DFT results

Task: estimate the PBEsol result for Sc3CuGa2AlGe2 (Amm2).
Answer: density of states N(E) averaged over approximately E_F ± 0.2 eV 0.467 states/eV per atom, G_Hill 55.42 GPa, Young's modulus (Voigt–Reuss–Hill average) 139.9 GPa, ν_VRH 0.262, polycrystalline P-wave velocity 5.537 km s⁻¹ and S-wave velocity of the polycrystalline material 3.144 km s⁻¹

Task: estimate the PET-OMat-S (machine-learned potential) result for CaNiPdSi2 (I-4m2) (remark: without LO-TO splitting).
Answer: highest Γ-point phonon frequency 367 1/cm

Task: estimate the r2SCAN result for Mn3PtPdNi7 (Fmmm).
Answer: density of states N(E) averaged over approximately E_F ± 0.4 eV 0.637 states/eV per atom, electron spin polarization in an energy window around E_F -33.05 % and largest atomic spin magnetic moment 3.843 μB

Q: What does HSE06 give for silver antimony selenide (C2/c)?
A: The calculated minimum direct band gap is 0.51 eV, the calculated electronic band gap E_g with SOC included is 0.40 eV and the calculated lowest direct energy gap with spin–orbit effects is 0.50 eV.
As measured, AgSbSe2 (Fm-3m) has a band gap of 0.58 eV (298 K).

Task: estimate the r2SCAN result for Mg3IrPt2 (P4/mmm).
Answer: E_f -0.71 eV atom⁻¹

Q: What does r2SCAN+rVV10 give for K2ZnGeTe4 (I-42m)?
A: The 4p orbital population per Ge atom (occupied states) is 2.5, the 5s orbital population per Te atom (occupied states) is 1.8, the occupied Te 5s band center relative to the valence band maximum is -10.37 eV, the 5p orbital population per Te atom (occupied states) is 4.7 and the occupied Te 5p band center relative to the valence band maximum is -1.74 eV.

Task: estimate the r2SCAN+rVV10 result for Ac (110) deposited on B (11-20), lattice match 2 (remark: this method failed a lab check: work of separation).
Answer: work of separation 3.24 J m⁻²

Q: What does PET-OMAD-S (machine-learned potential) give for La4Y2Ge3Se3 (P-1) (remark: without LO-TO splitting)?
A: The highest Γ-point phonon frequency is 164 1/cm.